First-principles data

According to r²SCAN, Pt3AgZn2 (P4/mmm) has a nearest neighbours (Pt–Zn) of 2.62 Å and a nearest neighbours (Ag–Ag) of 2.85 Å. According to DFT-LDA, a 2D sheet of monoclinic O4ScTa (P2/m) (2-layer) has a surface electron affinity of 4.8 eV. At the r²SCAN+rVV10 level, (NH4)2CrO4 (C2/m) shows an electrons per atom (filled shells, N 2p) of 4.2, a band centre from the valence band top (filled shells, N 2p) of -6.82 eV, an electrons per atom (filled shells, H 1s) of 0.4, a band centre from the valence band top (filled shells, H 1s) of -6.87 eV, an electrons per atom (filled shells, Cr 3d) of 3.9 and a band centre from the valence band top (filled shells, Cr 3d) of -3.22 eV. According to r²SCAN+U and HSE06, Ca2MnO4 (I4/mmm) has an electronic permittivity of 4.92, an ionic permittivity of 18.1, a refractive index of 2.22, a birefringence of 0.039, a reflectance below the gap of 0.143 and an electronic polarisability of 10.9 Å³ per formula unit. At the vdW-DF2 level, rhombohedral TaTiV3W (R3m) shows a calculated band gap of 0.0 eV. According to r²SCAN+rVV10, monoclinic CoGeO6Tb2 (P2_1/c) (remark: 4f moments left out) has a largest atomic moment of 2.54 μB, a magnetisation of 0.00 T and a lead of parallel spins over the best other order of -5 meV per magnetic atom. According to TPSS, trigonal Ga2LaMgNi2 (P-3m1) (+2.4% biaxial strain in (0001), no Poisson relaxation) has a density of states within about 0.2 eV of the Fermi level of 0.640 states/eV per atom. At the r²SCAN level, triclinic O5Se2Sr (P-1) shows an energy above hull of 0.0 meV/atom, a cohesive energy of 4.21 eV/atom and a density of 4.21 g/cm³.